Computed values

At the DFT (r2SCAN) level, GaZr6N4 [Cmcm, #63] shows a unit cell volume of 630.1 Å³ and a number of formula units Z of 4.

According to DFT (r2SCAN), PaUTi [P63/mmc] has a unit cell volume (6 atoms) of 120.7 Å³ and a volume per atom of 20.12 Å³.

According to MACE-MPA-0 (machine-learned potential), RuNiBi2 [P-3m1, #164] has a unit cell volume (Z = 1) of 80.68 Å³.

According to r²SCAN+rVV10, Ba6Pt2Se [C2/m] has a unit cell volume (Z = 2) of 835.7 Å³.

At the DFT (r2SCAN) level, La4Nd4O7S4 [Cm] shows a unit cell volume of 770.6 Å³ and a number of atoms in the cell of 38.

According to HSEsol, CaYCu2Ge2 [P-3m1] has a unit cell volume of 115.0 Å³, a number of atoms in the cell of 6 and a volume per atom of 19.16 Å³.

According to DFT-LDA, Sc2Ge2Te5 [P-3m1, #164] has a unit cell volume (9 atoms) of 239.0 Å³.

According to vdW-DF-cx, K3AuC4N4 [R3c, #161] has a unit cell volume (hexagonal axes, Z = 6) of 1396 Å³.